Computed values

Within r2SCAN, MnPdRhSe4 (Cm) (remark: metallic, and in good metals electrons carry most of the heat) is found to have a bulk-to-shear modulus ratio of 2.41, a longitudinal speed of sound of 3.89 km s⁻¹, a transverse acoustic velocity of 2.01 km s⁻¹, a Debye sound velocity vD of 2.25 km s⁻¹, a Debye temperature of 247 K and a minimum lattice thermal conductivity κ_min of 0.60 W/(m·K).
Within r2SCAN, the point defect Fe_Ta in Ta2O5 (Cmmm, orthorhombic) (substituted fraction x = 1/8) is found to have a unit-cell parameter a of 3.821 Å, a cell length b of 12.85 Å, a unit-cell edge length c of 3.815 Å, an average nearest-neighbor distance at the 6-coordinate dopant site of 1.865 Å and a relative change in mean atomic volume of -2.926 %.
Within PET-OMat-S (machine-learned potential), Ga7P3As2Sb2 (R3m, rhombohedral) is found to have a G_Hill of 35.86 GPa, a Young's modulus (Voigt–Reuss–Hill average) of 89.23 GPa, a single-crystal elastic constant C11 of 109.4 GPa, a single-crystal elastic constant C12 of 33.32 GPa, a single-crystal elastic constant C13 of 28.59 GPa and a single-crystal elastic constant C33 of 123.3 GPa.
Within r2SCAN, Pd2AuAl2 (P4/mbm, tetragonal) is found to have an ε′(633 nm) of 0.42 and an imaginary part of the dielectric constant at a wavelength of 633 nm of 12.
Within r2SCAN+U+rVV10, Mn(N2H5)2(SO4)2 (P-1) is found to have a mean on-site interatomic force constant (IFC) for Mn of 141 N/m, a mean on-site interatomic force constant (IFC) for N of 892 N/m, a mean on-site interatomic force constant (IFC) for H of 263 N/m, a mean on-site interatomic force constant (IFC) for S of 1215 N/m and a mean on-site interatomic force constant (IFC) for O of 348 N/m.
Within r2SCAN, CoRh3Fe2Ga2 (Fmmm) is found to have an average nearest-neighbor distance around Rh (CN = 8) of 2.571 Å.
Hf2ZrTaN4 (P2/m, monoclinic) was studied in r2SCAN, where its Im ε_inter at ħω = 3 eV equals 2.1 and its Im ε_inter at ħω = 5 eV equals 2.5.
ZrIn3 (I4/mmm) was studied in r2SCAN, where its L* (CIELAB colour) equals 82, its CIELAB a* equals -3, its CIELAB b* (+ yellow, − blue) equals -2 and its CIELAB chroma C* equals 3.